Computed values

r²SCAN + spin-orbit coupling run on RhSiTe (space group P21/c) (remark: The undoped crystal's own electrons and holes change the coefficient by 10 μV/K or more up to 10¹⁸ per cm³ at 600 K and up to 10¹⁹ at 900 K, and the second set's often at heavier doping and lower temperature too. Those values hang on the gap, and on giving electrons and holes the same relaxation time. r2SCAN usually makes a gap too narrow. HSE06 gives these bands a gap of 0.95 eV) finished: intrinsic carrier conc. (T = 300 K) = 8.6e+13 per cm³, intrinsic carrier conc. (T = 600 K) = 1.7e+17 per cm³, intrinsic carrier conc. (T = 900 K) = 3.6e+18 per cm³
r²SCAN + spin-orbit coupling run on monoclinic Ba2LaAg5S6 (space group C2/m, monoclinic) finished: intrinsic carrier conc. (T = 900 K) = 3.7e+15 per cm³
r²SCAN + spin-orbit coupling run on cubic Sc4C3 (space group I-43d, cubic) (remark: The undoped crystal's own electrons and holes change the coefficient by 10 μV/K or more up to 10¹⁸ per cm³ at 600 K and up to 10¹⁹ at 900 K, and the second set's often at heavier doping and lower temperature too. Those values hang on the gap, and on giving electrons and holes the same relaxation time. r2SCAN usually makes a gap too narrow. HSE06 gives these bands a gap of 1.01 eV) finished: intrinsic carrier conc. (T = 300 K) = 1.8e+14 per cm³, intrinsic carrier conc. (T = 600 K) = 2e+17 per cm³, intrinsic carrier conc. (T = 900 K) = 3.5e+18 per cm³
r²SCAN + spin-orbit coupling run on montroydite (HgO) finished: intrinsic carrier conc. (T = 900 K) = 4.2e+16 per cm³
r²SCAN + spin-orbit coupling run on AgInTeSe (space group Cc) (remark: The undoped crystal's own electrons and holes change the coefficient by 10 μV/K or more up to 10¹⁸ per cm³ at 600 K and up to 10¹⁹ at 900 K, and the second set's often at heavier doping and lower temperature too. Those values, of which some even have their sign reversed, hang on the gap, and on giving electrons and holes the same relaxation time. r2SCAN usually makes a gap too narrow. HSE06 gives these bands a gap of 0.81 eV) finished: intrinsic carrier conc. (T = 300 K) = 1.2e+15 per cm³, intrinsic carrier conc. (T = 600 K) = 1.9e+17 per cm³, intrinsic carrier conc. (T = 900 K) = 1.5e+18 per cm³
r²SCAN + spin-orbit coupling run on tetragonal BaHfOS2 (space group P4/mmm, tetragonal) finished: intrinsic carrier conc. (T = 900 K) = 1e+16 per cm³
HSE06 + spin-orbit coupling run on SrPo (space group Fm-3m) finished: intrinsic carrier conc. (T = 900 K) = 1.1e+16 per cm³
r²SCAN + spin-orbit coupling run on laitakarite (Bi4Se3) (remark: The undoped crystal's own electrons and holes change the coefficient by 10 μV/K or more up to 10²⁰ per cm³ at 300 K, up to 10²⁰ at 600 K and up to 10²¹ at 900 K, and the second set's often at heavier doping and lower temperature too. Those values, of which some even have their sign reversed, hang on the overlap, and on giving electrons and holes the same relaxation time. r2SCAN can close a real gap. HSE06 gives these bands no gap) finished: intrinsic carrier conc. (T = 300 K) = 9.5e+19 per cm³, intrinsic carrier conc. (T = 600 K) = 1.2e+20 per cm³, intrinsic carrier conc. (T = 900 K) = 1.7e+20 per cm³